Task: estimate the r²SCAN+rVV10 result for GeVTe3 (space group P-1, No. 2).
Answer: V NQCC (absolute value) 5.81 MHz and maximum vanadium nuclear quadrupole resonance (NQR) frequency 1.15 MHz

Task: estimate the r²SCAN+rVV10 result for C7H8CuIN2O (space group P-1, No. 2).
Answer: O NQCC (absolute value) 12.7 MHz, maximum oxygen nuclear quadrupole resonance (NQR) frequency 3.52 MHz, electric field gradient Vzz at I -19.4 ×10²¹ V/m², I-site field-gradient asymmetry parameter 0.98, I NQCC (absolute value) 322 MHz and maximum iodine nuclear quadrupole resonance (NQR) frequency 85.5 MHz

Q: What does DFT-r2SCAN give for ZnNi2Co (space group Cmmm, No. 65)?
A: The Ni NQCC (absolute value) is 6.26 MHz, the maximum nickel nuclear quadrupole resonance (NQR) frequency is 3.14 MHz, the electric field gradient Vzz at Zn is 1.90 ×10²¹ V/m², the Zn-site field-gradient asymmetry parameter is 0.49, the Zn NQCC (absolute value) is 5.61 MHz and the maximum zinc nuclear quadrupole resonance (NQR) frequency is 1.61 MHz.

Task: estimate the DFT-r2SCAN result for KLiCdO2 (space group C2/m).
Answer: Li NQCC (absolute value) 0.098 MHz, maximum lithium nuclear quadrupole resonance (NQR) frequency 0.052 MHz, electric field gradient Vzz at Cd 16.3 ×10²¹ V/m² and Cd-site field-gradient asymmetry parameter 0.26

Q: What does DFT-r2SCAN give for Mg5NiPd2In2 (space group P4/mbm)?
A: The In NQCC (absolute value) is 96.9 MHz and the maximum indium nuclear quadrupole resonance (NQR) frequency is 15.9 MHz.

Q: What does DFT-r2SCAN give for Sr2CaPd2Pt7 (space group R-3m)?
A: The Ca NQCC (absolute value) is 2.64 MHz, the maximum calcium nuclear quadrupole resonance (NQR) frequency is 0.566 MHz, the electric field gradient Vzz at Pd is -5.35 ×10²¹ V/m², the Pd-site field-gradient asymmetry parameter is 0.00, the Pd NQCC (absolute value) is 85.4 MHz and the maximum palladium nuclear quadrupole resonance (NQR) frequency is 25.6 MHz.

Q: What does DFT-r2SCAN give for TiCrGe (space group Pnma)?
A: The Cr NQCC (absolute value) is 4.47 MHz, the maximum chromium nuclear quadrupole resonance (NQR) frequency is 2.23 MHz, the electric field gradient Vzz at Ge is 1.29 ×10²¹ V/m², the Ge-site field-gradient asymmetry parameter is 0.79, the Ge NQCC (absolute value) is 6.13 MHz and the maximum germanium nuclear quadrupole resonance (NQR) frequency is 0.968 MHz.

Task: estimate the DFT-r2SCAN result for Pd2Au6Ga (space group P-1).
Answer: Ga NQCC (absolute value) 27.0 MHz and maximum gallium nuclear quadrupole resonance (NQR) frequency 13.9 MHz

Task: estimate the DFT-r2SCAN result for PdCu2GeSe4 (space group I-42m, No. 121).
Answer: Ge NQCC (absolute value) 4.44 MHz, maximum germanium nuclear quadrupole resonance (NQR) frequency 0.740 MHz, electric field gradient Vzz at Se 23.7 ×10²¹ V/m² and Se-site field-gradient asymmetry parameter 0.35

Q: What does r²SCAN+rVV10 give for GeS2 (space group P42/nmc, No. 137)?
A: The S NQCC (absolute value) is 34.0 MHz and the maximum sulfur nuclear quadrupole resonance (NQR) frequency is 17.7 MHz.

Task: estimate the DFT-r2SCAN result for Al2Cu2Pd2ZrMg (space group P-4m2, No. 115).
Answer: Zr NQCC (absolute value) 13.0 MHz, maximum zirconium nuclear quadrupole resonance (NQR) frequency 3.90 MHz, electric field gradient Vzz at Pd -1.31 ×10²¹ V/m², Pd-site field-gradient asymmetry parameter 0.21, Pd NQCC (absolute value) 20.8 MHz and maximum palladium nuclear quadrupole resonance (NQR) frequency 6.20 MHz

Q: What does r²SCAN+U give for WInBa2O6 (space group I4/mmm, No. 139)?
A: The In NQCC (absolute value) is 80.6 MHz, the maximum indium nuclear quadrupole resonance (NQR) frequency is 13.4 MHz, the electric field gradient Vzz at W is 6.31 ×10²¹ V/m² and the W-site field-gradient asymmetry parameter is 0.00.

Q: What does r²SCAN+rVV10 give for C10H12ClNO (space group P-1, No. 2)?
A: The N NQCC (absolute value) is 3.53 MHz, the maximum nitrogen nuclear quadrupole resonance (NQR) frequency is 2.98 MHz, the electric field gradient Vzz at Cl is 36.7 ×10²¹ V/m², the Cl-site field-gradient asymmetry parameter is 0.01, the Cl NQCC (absolute value) is 72.6 MHz and the maximum chlorine nuclear quadrupole resonance (NQR) frequency is 36.3 MHz.

Q: What does DFT-r2SCAN give for DyRbO2 (space group R-3m, No. 166)?
A: The O NQCC (absolute value) is 0.137 MHz and the maximum oxygen nuclear quadrupole resonance (NQR) frequency is 0.041 MHz.

Q: What does DFT-r2SCAN give for InGaO2 (space group R-3m)?
A: The Ga NQCC (absolute value) is 12.7 MHz, the maximum gallium nuclear quadrupole resonance (NQR) frequency is 6.37 MHz, the electric field gradient Vzz at O is 0.78 ×10²¹ V/m², the O-site field-gradient asymmetry parameter is 0.00, the O NQCC (absolute value) is 0.483 MHz and the maximum oxygen nuclear quadrupole resonance (NQR) frequency is 0.145 MHz.

Q: What does r²SCAN+rVV10 give for C17H14ClNO2 (space group P-1, No. 2)?
A: The Cl NQCC (absolute value) is 68.7 MHz and the maximum chlorine nuclear quadrupole resonance (NQR) frequency is 34.4 MHz.

Q: What does r²SCAN+rVV10 give for NiCs2Sb2 (space group Cmcm, No. 63)?
A: The Sb NQCC (absolute value) is 361 MHz and the maximum antimony nuclear quadrupole resonance (NQR) frequency is 108 MHz.

Q: What does DFT-r2SCAN give for In3Ag2IrY3 (space group P-62m, No. 189)?
A: The In NQCC (absolute value) is 39.8 MHz and the maximum indium nuclear quadrupole resonance (NQR) frequency is 6.41 MHz.

Task: estimate the DFT-r2SCAN result for Rh3Fe2Y2B4 (space group Fmmm, No. 69).
Answer: B NQCC (absolute value) 0.716 MHz and maximum boron nuclear quadrupole resonance (NQR) frequency 0.388 MHz

Task: estimate the DFT-r2SCAN result for Ca2MgPtO6 (space group P21/c).
Answer: Mg NQCC (absolute value) 1.71 MHz and maximum magnesium nuclear quadrupole resonance (NQR) frequency 0.489 MHz

Q: What does r²SCAN+rVV10 give for Cs3IBr (space group P21/m)?
A: The Br NQCC (absolute value) is 3.84 MHz and the maximum bromine nuclear quadrupole resonance (NQR) frequency is 2.18 MHz.

Q: What does DFT-r2SCAN give for PtMn2Sb6 (space group P-31m, No. 162)?
A: The Sb NQCC (absolute value) is 240 MHz and the maximum antimony nuclear quadrupole resonance (NQR) frequency is 65.9 MHz.

Task: estimate the r²SCAN+rVV10 result for Al2Bi2Ag2S3Cl8 (space group P-62c, No. 190).
Answer: Al NQCC (absolute value) 3.94 MHz, maximum aluminum nuclear quadrupole resonance (NQR) frequency 1.18 MHz, electric field gradient Vzz at S -8.11 ×10²¹ V/m², S-site field-gradient asymmetry parameter 0.04, S NQCC (absolute value) 13.6 MHz and maximum sulfur nuclear quadrupole resonance (NQR) frequency 6.81 MHz

Task: estimate the DFT-r2SCAN result for TaMgLaCaO6 (space group Pc, No. 7).
Answer: La NQCC (absolute value) 57.2 MHz, maximum lanthanum nuclear quadrupole resonance (NQR) frequency 12.1 MHz, electric field gradient Vzz at Mg 0.123 ×10²¹ V/m², Mg-site field-gradient asymmetry parameter 0.53, Mg NQCC (absolute value) 0.592 MHz and maximum magnesium nuclear quadrupole resonance (NQR) frequency 0.169 MHz